DFT results

| Crystal | Space group | Case | Method | Result |
|---|---|---|---|---|
| C10H4Cl5NO2S | P-1 | - | r2SCAN+rVV10 | mean atoms-in-molecules (AIM) basin volume for C 9.8 Å³; mean atoms-in-molecules (AIM) basin volume for H 6.7 Å³; mean atoms-in-molecules (AIM) basin volume for O 15.9 Å³; mean atoms-in-molecules (AIM) basin volume for N 7.1 Å³; mean atoms-in-molecules (AIM) basin volume for S 21.9 Å³; mean atoms-in-molecules (AIM) basin volume for Cl 29.2 Å³ |
| RhPt2 | I4/mmm | neutral Pt vacancy, 27-atom cell | r2SCAN | DOS within ~0.4 eV of E_F 1.466 states/eV per atom |